First-principles data

Q: What does PET-OMat-S (machine-learned potential) give for tetragonal Ca₂SnS₂Se₂ (space group I4/mmm)?
A: The conventional cell volume is 373.3 Å³ and the number of atoms in the cell is 14.

Task: estimate the PBEsol result for cubic intermetallic MgRh₂In (space group Fm3̄m).
Answer: conventional cell volume (Z = 4) 246.4 Å³

Task: estimate the r2SCAN+rVV10 result for hexagonal Co(OH)Cl (space group P6₃mc).
Answer: conventional cell volume (Z = 2) 97.36 Å³ and volume per atom 12.17 Å³

Task: estimate the r²SCAN result for Heusler HoCu₂In.
Answer: conventional cell volume (Z = 4) 281.1 Å³

Q: What does PBEsol give for thortveitite-type Mg₂As₂O₇?
A: The conventional cell volume is 261.4 Å³, the number of formula units Z is 2 and the volume per atom is 11.88 Å³.

Task: estimate the r²SCAN result for orthorhombic LiBiMgMoO₆ (space group Pnma).
Answer: conventional cell volume 557.6 Å³ and number of atoms in the cell 40

Q: What does LDA give for trigonal CsRbPdC₂ (cesium rubidium palladium carbide) (space group P3m1)?
A: The conventional cell volume is 129.1 Å³ and the number of formula units Z is 1.

Task: estimate the HSE06+D3 result for trigonal ordered In₀.₂₅Ga₀.₇₅Te₀.₇₅S₀.₂₅ (space group P3m1).
Answer: conventional cell volume 239.8 Å³ and number of atoms in the cell 8

Q: What does MACE-MPA-0 (machine-learned potential) give for PtCu5 (space group C2/m)?
A: The conventional cell volume (Z = 2) is 153.1 Å³.

Q: What does r2SCAN+rVV10 give for Ni2PtAgCu4 (space group Pmm2)?
A: The conventional cell volume (Z = 1) is 98.11 Å³.

Task: estimate the PBE result for ScAl5N6 (space group R3).
Answer: conventional cell volume (hexagonal axes) 403.3 Å³ and number of formula units Z 3

Q: What does PBE give for monoclinic ordered Mg₀.₅Zn₀.₅SiO₃ (space group C2/c)?
A: The conventional cell volume is 455.2 Å³ and the number of atoms in the cell is 40.

Q: What does PBE give for bcc Mo?
A: The conventional cell volume is 31.74 Å³ and the number of atoms in the cell is 2.

Task: estimate the optB88-vdW result for rutile CoF₂.
Answer: conventional cell volume (Z = 2) 70.50 Å³

Task: estimate the r²SCAN result for Sc2Mo3O12 (space group Ia-3d).
Answer: conventional cell volume 2263 Å³ and number of atoms in the cell 136

Q: What does rev-vdW-DF2 give for SiC (space group P-6m2)?
A: The conventional cell volume (Z = 2) is 55.19 Å³ and the volume per atom is 13.80 Å³.

Task: estimate the PET-OMat-S (machine-learned potential) result for monoclinic ordered Ge₀.₅Si₃.₅C (space group Cm).
Answer: conventional cell volume 325.1 Å³ and number of atoms in the cell 20

Task: estimate the PBEsol result for rhombohedral InAl₅N₆ (indium aluminum nitride) (space group R3).
Answer: conventional cell volume (hexagonal axes) 405.4 Å³ and number of atoms in the cell 36

Task: estimate the HSE06+D3 result for C16H12S2 (space group P21).
Answer: conventional cell volume 636.2 Å³ and number of formula units Z 2

Q: What does PBE give for cubic Hf₃Co₃Sb₄ (hafnium cobalt antimonide) (space group I4̄3d)?
A: The conventional cell volume is 752.4 Å³ and the number of formula units Z is 4.

Q: What does r²SCAN give for hexagonal Ti₄C₃S (space group P6₃/mmc)?
A: The conventional cell volume (Z = 2) is 180.6 Å³.

Q: What does LDA give for hexagonal LaLuO₃ (lanthanum lutetium oxide) (space group P6̄m2)?
A: The conventional cell volume (Z = 1) is 95.88 Å³.

Q: What does r2SCAN+rVV10 give for rhombohedral Li₂Ce₄N₄S₃ (space group R3m)?
A: The conventional cell volume (hexagonal axes) is 661.0 Å³ and the number of formula units Z is 3.

Task: estimate the PBEsol result for hexagonal K₃Sb.
Answer: conventional cell volume (8 atoms) 333.9 Å³

Q: What does r2SCAN+D3(BJ) give for rhombohedral Bi₂Se₃ (space group R3̄m)?
A: The conventional cell volume (hexagonal axes, 15 atoms) is 435.2 Å³.

Task: estimate the r2SCAN+rVV10 result for orthorhombic Cs₂CaICl₃ (space group Cmcm).
Answer: conventional cell volume 1049 Å³, number of atoms in the cell 28 and volume per atom 37.48 Å³

Task: estimate the PBEsol result for LiGaH4 (space group I-42m).
Answer: conventional cell volume (Z = 2) 118.2 Å³ and volume per atom 9.850 Å³

Q: What does r2SCAN+rVV10 give for monoclinic MgGa₂TiO₆ (magnesium gallium titanium oxide) (space group P2/c)?
A: The conventional cell volume (40 atoms) is 416.4 Å³.

Q: What does r2SCAN+rVV10 give for Hf2Zr2C3Cl2 (space group P-3m1)?
A: The conventional cell volume is 140.2 Å³ and the number of atoms in the cell is 9.

Q: What does r2SCAN+rVV10 give for orthorhombic AgInSe₂ (silver indium selenide) (space group Pmc2₁)?
A: The conventional cell volume is 220.3 Å³ and the number of formula units Z is 2.

Q: What does r2SCAN+rVV10 give for tetragonal LiSrBiTe (lithium strontium bismuth telluride) (space group P4/nmm)?
A: The conventional cell volume is 235.6 Å³, the number of formula units Z is 2 and the volume per atom is 29.45 Å³.

Task: estimate the PET-OMat-S (machine-learned potential) result for tetragonal MoGaO₄ (molybdenum gallium oxide) (space group I4₁md).
Answer: conventional cell volume 263.5 Å³ and number of atoms in the cell 24